Simulation summary

| compound | symmetry | theory | remark | B/G ratio | longitudinal sound velocity [km s⁻¹] | sound velocity v_T (shear mode) [km s⁻¹] | average sound speed v_avg [km s⁻¹] | θ_D [K] | minimum lattice thermal conductivity [W/m-K] |
|---|---|---|---|---|---|---|---|---|---|
| Y2Pd3Al | P63/mmc | r2SCAN | metallic, and in good metals electrons carry most of the heat | 2.58 | 4.76 | 2.41 | 2.70 | 303 | 0.76 |
| La2CoC4 | Ibam | r2SCAN | metallic, and in good metals electrons carry most of the heat | 2.57 | 5.36 | 2.72 | 3.04 | 366 | 0.98 |
| Y2FePt3Si4 | P-4m2 | r2SCAN | metallic, and in good metals electrons carry most of the heat | 2.49 | 4.89 | 2.50 | 2.80 | 326 | 0.84 |
| SrMg8Zn4 | I4/mmm | r2SCAN | metallic, and in good metals electrons carry most of the heat | 1.45 | 5.14 | 3.08 | 3.41 | 369 | 0.83 |
| BaFe2In9 | P6/mmm | r2SCAN | metallic, and in good metals electrons carry most of the heat | 1.80 | 3.40 | 1.92 | 2.14 | 219 | 0.48 |
| Hf2ZrPd4As4 | Pm | r2SCAN | metallic, and in good metals electrons carry most of the heat | 2.44 | 4.63 | 2.38 | 2.67 | 303 | 0.76 |
| Sr2(HF)2(HF2)2(PF6)F | P4122 | r2SCAN | - | 2.14 | 4.32 | 2.32 | 2.59 | 335 | 0.94 |
| Ca2SiO4 | C2/c | r2SCAN | - | 1.56 | 6.85 | 4.03 | 4.47 | 559 | 1.5 |
| La8IrIn2 | C2/m | r2SCAN | metallic, and in good metals electrons carry most of the heat | 2.95 | 2.92 | 1.41 | 1.59 | 149 | 0.32 |
| BiAsTeSe2 | R3m | r2SCAN+rVV10 | - | 1.57 | 3.09 | 1.81 | 2.01 | 197 | 0.41 |
| Cu2FeGaO4 | P-3m1 | r2SCAN+U | - | 2.84 | 6.46 | 3.16 | 3.55 | 473 | 1.4 |
| C12H13NOS | P21 | r2SCAN+rVV10 | - | 2.03 | 3.53 | 1.92 | 2.15 | 303 | 0.92 |
| C3H12Li2N6O7S | C2/c | r2SCAN+rVV10 | - | 2.79 | 4.92 | 2.42 | 2.72 | 390 | 1.3 |
| V5PdPt4 | P4/mmm | r2SCAN | metallic, and in good metals electrons carry most of the heat | 1.70 | 5.30 | 3.05 | 3.38 | 416 | 1.1 |
| Ti3Cr2Si3 | P63/mcm | r2SCAN | metallic, and in good metals electrons carry most of the heat | 1.46 | 7.48 | 4.48 | 4.95 | 617 | 1.6 |
| alpha-BaV2(P2O7)2 | - | r2SCAN+U | - | 1.29 | 5.77 | 3.56 | 3.93 | 503 | 1.3 |
| Bi5Ir2O12 | C2/m | r2SCAN | - | 2.51 | 4.34 | 2.22 | 2.48 | 303 | 0.82 |
| FeIr5Al6 | Cmmm | r2SCAN | metallic, and in good metals electrons carry most of the heat | 1.67 | 5.93 | 3.42 | 3.80 | 480 | 1.3 |
| Au3TaTe4 | P-43m | r2SCAN+rVV10 | - | 1.83 | 2.51 | 1.41 | 1.57 | 150 | 0.31 |
| ordered Ba0.5Sr0.5MgSi | P4mm | r2SCAN | metallic, and in good metals electrons carry most of the heat | 1.40 | 4.84 | 2.93 | 3.24 | 321 | 0.66 |
| La4NbN5 | I4 | r2SCAN | metallic, and in good metals electrons carry most of the heat | 1.76 | 5.50 | 3.12 | 3.47 | 403 | 0.99 |
| TiNb5C6 | C2/m | r2SCAN | metallic, and in good metals electrons carry most of the heat | 1.43 | 8.97 | 5.40 | 5.97 | 797 | 2.2 |
| Zr2Ni2Sn | P4/mbm | r2SCAN | metallic, and in good metals electrons carry most of the heat | 2.17 | 5.38 | 2.87 | 3.21 | 371 | 0.93 |
| Au2S | P4/nmm | r2SCAN+rVV10 | - | 2.81 | 2.26 | 1.11 | 1.24 | 131 | 0.31 |
| HoMn6Ge6 | P6/mmm | r2SCAN | metallic, and in good metals electrons carry most of the heat | 1.37 | 5.69 | 3.46 | 3.82 | 467 | 1.2 |
| ordered ScGa0.25Al0.75 | R-3m | r2SCAN | metallic, and in good metals electrons carry most of the heat | 1.87 | 6.23 | 3.48 | 3.88 | 432 | 1.0 |
| Ag2PdGaF6 | P-1 | r2SCAN | - | 3.50 | 3.90 | 1.78 | 2.00 | 252 | 0.74 |
| CaLa2Ni4Ga2 | C2/m | r2SCAN | metallic, and in good metals electrons carry most of the heat | 3.35 | 4.14 | 1.91 | 2.15 | 239 | 0.62 |
| LaAu3Si2 | C2/m | r2SCAN | metallic, and in good metals electrons carry most of the heat | 3.22 | 3.52 | 1.65 | 1.86 | 205 | 0.52 |
| Rh4ZnAl3 | Pmmm | r2SCAN | metallic, and in good metals electrons carry most of the heat | 1.85 | 6.43 | 3.60 | 4.01 | 505 | 1.4 |
| CuScZrSe4 | Imma | r2SCAN | - | 2.44 | 4.60 | 2.37 | 2.65 | 276 | 0.64 |
| Cr2C | Pnnm | r2SCAN | metallic, and in good metals electrons carry most of the heat | 1.21 | 6.69 | 4.20 | 4.62 | 627 | 1.7 |